DFT results

NaCl(100) deposited on As₂Te₃(100) / r²SCAN+rVV10 / work of separation: 0.167 J/m² / shortest distance across: 3.16 Å / interface dipole: -0.0353 eV